Computed values

lithium gold sulfide LiAuS [Fddd] by HSE06 → computed least direct gap 2.23 eV
ordered CaBr₁.₅Cl₀.₅ [C2/m] by HSE06 → computed least direct gap 6.01 eV, computed band gap with spin-orbit coupling 5.80 eV
strontium gallium phosphide Sr₃Ga₂P₄ [C2/c] by GW (G₀W₀@r²SCAN) → computed least direct gap 2.14 eV, quasiparticle weight at valence top 0.76, quasiparticle weight at conduction bottom 0.79, computed band gap with spin-orbit coupling 2.04 eV, computed least direct gap with spin-orbit coupling 2.13 eV
ZnGa4As4S [R3m] by HSE06 → computed least direct gap 1.35 eV, computed band gap with spin-orbit coupling 1.23 eV, density 5.00 g/cm³, energy above competing phases 21 meV/atom
yttrium silver chloride YAg₃Cl₆ [R-3] by HSE06 → computed least direct gap 4.57 eV, computed band gap with spin-orbit coupling 4.40 eV
FeIn2TeO8 [Cmmm] by HSE06 → computed least direct gap 1.14 eV
CrSiO₃ [C2/c] by r²SCAN+U → computed least direct gap 1.13 eV
Ba3NiNb2O9 [P-3m1] by GW (G₀W₀@r²SCAN) → computed least direct gap 3.91 eV, computed band gap with spin-orbit coupling 3.75 eV, quasiparticle weight at valence top 0.68, quasiparticle weight at conduction bottom 0.78